[r²SCAN] V4ZnC3 [P6_3/mmc]: states at the Fermi level per eV per atom of its element (V 3d) = 0.70, states at the Fermi level per eV per atom of its element (Zn 3d) = 0.025, states at the Fermi level per eV per atom of its element (C 2p) = 0.045
[r²SCAN] Mg4Rh7As6 [Im-3m]: states at the Fermi level per eV per atom of its element (Rh 4d) = 0.47, states at the Fermi level per eV per atom of its element (As 4s) = 0.066, states at the Fermi level per eV per atom of its element (As 4p) = 0.23
[r²SCAN] Y5Ru3 [I4/mcm]: states at the Fermi level per eV per atom of its element (Y 4d) = 0.62, states at the Fermi level per eV per atom of its element (Ru 4d) = 0.72
[r²SCAN] La2Ru2In [Immm]: states at the Fermi level per eV per atom of its element (La 5d) = 0.60, states at the Fermi level per eV per atom of its element (La 4f) = 0.074, states at the Fermi level per eV per atom of its element (Ru 4d) = 1.02, states at the Fermi level per eV per atom of its element (In 5s) = 0.033, states at the Fermi level per eV per atom of its element (In 5p) = 0.51
[r²SCAN] Rh2GaSn [P4/mmm]: states at the Fermi level per eV per atom of its element (Rh 4d) = 0.48, states at the Fermi level per eV per atom of its element (Ga 4s) = 0.026, states at the Fermi level per eV per atom of its element (Ga 4p) = 0.12, states at the Fermi level per eV per atom of its element (Sn 5s) = 0.030, states at the Fermi level per eV per atom of its element (Sn 5p) = 0.21
[r²SCAN] PtAu3In2 [C2/m]: states at the Fermi level per eV per atom of its element (Pt 5d) = 0.21, states at the Fermi level per eV per atom of its element (Au 5d) = 0.080, states at the Fermi level per eV per atom of its element (In 5s) = 0.11, states at the Fermi level per eV per atom of its element (In 5p) = 0.32
[r²SCAN] Ag3BSe4 [Pmn2_1]: states at the Fermi level per eV per atom of its element (Ag 4d) = 0.37, states at the Fermi level per eV per atom of its element (B 2p) = 0.048, states at the Fermi level per eV per atom of its element (Se 4p) = 1.10
[r²SCAN] Au3Ge2Sb2 [C2/m]: states at the Fermi level per eV per atom of its element (Au 5d) = 0.083, states at the Fermi level per eV per atom of its element (Ge 4s) = 0.048, states at the Fermi level per eV per atom of its element (Ge 4p) = 0.35, states at the Fermi level per eV per atom of its element (Sb 5s) = 0.033, states at the Fermi level per eV per atom of its element (Sb 5p) = 0.49
[r2SCAN+rVV10] ZrTaTe4 [C2/m]: states at the Fermi level per eV per atom of its element (Zr 4d) = 0.69, states at the Fermi level per eV per atom of its element (Ta 5d) = 1.13, states at the Fermi level per eV per atom of its element (Te 5s) = 0.009, states at the Fermi level per eV per atom of its element (Te 5p) = 0.20
[r²SCAN] La2Mg3Ni2Ga [Cm]: states at the Fermi level per eV per atom of its element (La 5d) = 0.66, states at the Fermi level per eV per atom of its element (La 4f) = 0.070, states at the Fermi level per eV per atom of its element (Ni 3d) = 0.29, states at the Fermi level per eV per atom of its element (Ga 4s) = 0.022, states at the Fermi level per eV per atom of its element (Ga 4p) = 0.43
[r²SCAN] SrPt2Al2 [I4/mmm]: states at the Fermi level per eV per atom of its element (Sr 4d) = 0.37, states at the Fermi level per eV per atom of its element (Pt 5d) = 0.21, states at the Fermi level per eV per atom of its element (Al 3p) = 0.40
[r²SCAN] La2PtGa8 [P4/mmm]: states at the Fermi level per eV per atom of its element (La 5d) = 0.44, states at the Fermi level per eV per atom of its element (La 4f) = 0.12, states at the Fermi level per eV per atom of its element (Pt 5d) = 0.18, states at the Fermi level per eV per atom of its element (Ga 4s) = 0.053, states at the Fermi level per eV per atom of its element (Ga 4p) = 0.25
[r²SCAN] Hf4GaBi [I422]: states at the Fermi level per eV per atom of its element (Hf 5d) = 0.41, states at the Fermi level per eV per atom of its element (Ga 4s) = 0.013, states at the Fermi level per eV per atom of its element (Ga 4p) = 0.12, states at the Fermi level per eV per atom of its element (Bi 6s) = 0.006, states at the Fermi level per eV per atom of its element (Bi 6p) = 0.050
[r²SCAN] Au3InGaSn [P21/m]: states at the Fermi level per eV per atom of its element (Sn 5p) = 0.39
[r²SCAN] LaRhSn3 [P2/m]: states at the Fermi level per eV per atom of its element (La 5d) = 0.68, states at the Fermi level per eV per atom of its element (La 4f) = 0.075, states at the Fermi level per eV per atom of its element (Rh 4d) = 0.57, states at the Fermi level per eV per atom of its element (Sn 5s) = 0.030, states at the Fermi level per eV per atom of its element (Sn 5p) = 0.30
[r²SCAN] MgNiZn [Imma]: states at the Fermi level per eV per atom of its element (Ni 3d) = 0.48, states at the Fermi level per eV per atom of its element (Zn 3d) = 0.011
[r²SCAN] TiSi [Cmcm]: states at the Fermi level per eV per atom of its element (Ti 3d) = 0.53, states at the Fermi level per eV per atom of its element (Si 3p) = 0.047
[r²SCAN] Y6Zn2S3 [C2/m]: states at the Fermi level per eV per atom of its element (Y 4d) = 0.90, states at the Fermi level per eV per atom of its element (Zn 3d) = 0.017, states at the Fermi level per eV per atom of its element (S 3p) = 0.060
[r²SCAN] Y3Ni2Ge3 [Cmcm]: states at the Fermi level per eV per atom of its element (Y 4d) = 0.35, states at the Fermi level per eV per atom of its element (Ni 3d) = 0.33, states at the Fermi level per eV per atom of its element (Ge 4s) = 0.012, states at the Fermi level per eV per atom of its element (Ge 4p) = 0.19
[r²SCAN] ordered Cu7Ge0.5Si0.5 [Amm2]: states at the Fermi level per eV per atom of its element (Cu 3d) = 0.094, states at the Fermi level per eV per atom of its element (Ge 4s) = 0.10, states at the Fermi level per eV per atom of its element (Ge 4p) = 0.31, states at the Fermi level per eV per atom of its element (Si 3p) = 0.32
[r²SCAN] Sc2MgZn2 [P4/mbm]: states at the Fermi level per eV per atom of its element (Sc 3d) = 1.04, states at the Fermi level per eV per atom of its element (Zn 3d) = 0.014
[r²SCAN] MgMnSn [Pnma]: states at the Fermi level per eV per atom of its element (Mn 3d) = 0.071, states at the Fermi level per eV per atom of its element (Sn 5s) = 0.002, states at the Fermi level per eV per atom of its element (Sn 5p) = 0.075
[r²SCAN] Ba2MgAu2 [Ibam]: states at the Fermi level per eV per atom of its element (Ba 5d) = 0.72, states at the Fermi level per eV per atom of its element (Au 5d) = 0.027
[r²SCAN] CaPdAl4 [Cmcm]: states at the Fermi level per eV per atom of its element (Ca 3d) = 0.29, states at the Fermi level per eV per atom of its element (Pd 4d) = 0.12, states at the Fermi level per eV per atom of its element (Al 3p) = 0.27